DFT results

Q: What does r²SCAN give for ordered Cs2Cd0.5Zn0.5Ge (space group #12) (-1.5% biaxial strain in the (001) plane)?
A: The lattice constant a is 8.040 Å, the lattice constant b is 11.51 Å, the lattice constant c is 6.858 Å, the density is 4.472 g/cm³, the mean distance to the nearest neighbour is 3.148 Å and the shortest distance from Ge to its first shell of neighbours is 2.406 Å.

Q: What does r2SCAN+U give for MgNiGeO4 (space group #74)?
A: The energy above hull is 43 meV/atom and the density is 5.06 g/cm³.

Q: What does r²SCAN give for LaBiTeO6 (space group #19)?
A: The volume is 14.9 Å³/atom.

Task: estimate the r2SCAN+rVV10 result for NiAuGa2Te4 (space group #82).
Answer: volume 27.8 Å³/atom